First-principles data

cubic AlCrCo2 in Fm-3m by r2SCAN → energy above hull (E_hull) 73 meV atom⁻¹, cohesive energy per atom 4.33 eV per atom, density of states at the Fermi energy 0.53 per eV per atom, band-structure Sommerfeld coefficient γ_band 5.04 mJ/(mol K²), ρ 7.19 g/cm^3
orthorhombic Ag4Ca3Ge4 in Immm by r2SCAN → energy above hull (E_hull) 37 meV atom⁻¹, cohesive energy per atom 3.43 eV per atom, density of states at the Fermi energy 0.44 per eV per atom, band-structure Sommerfeld coefficient γ_band 11.4 mJ/(mol K²), ρ 6.07 g/cm^3